DFT results

hexagonal BaPd6Sb4 in P-6m2, No. 187 / DFT-r2SCAN / field gradient Vzz (Ba): -3.08 ×10²¹ V/m² / field gradient's asymmetry (Ba): 0.00 / quadrupole coupling size (Ba): 17.6 MHz / highest NQR line (Ba): 8.80 MHz
Hg2Sn in P-3m1 / r2SCAN+rVV10 / density: 11.58 g/cm³ / energy above competing phases: 97 meV/atom / cohesive energy: 1.55 eV/atom / states at Fermi level: 0.39 per eV per atom